crystal; symmetry; method; DOS(EF) [per eV per atom]
Ca3La3Sn4; Amm2; r2SCAN; 0.38
Sr11Al4Sn3; Fm-3m; r2SCAN; 0.23
Ti3Pt7; C2/m; r2SCAN; 0.42
Co6NiPt5; Immm; r2SCAN; 0.65
MgPd7As2; I4/mmm; r2SCAN; 0.30
Ni6Zn2CN; P4/mmm; r2SCAN; 0.55
V2MnFe; P4/mmm; r2SCAN; 0.39
V6AuAl; Pm-3; r2SCAN; 1.20
La3PtZn3; Imm2; r2SCAN; 0.89
PdBi; P2_1/c; r2SCAN; 0.44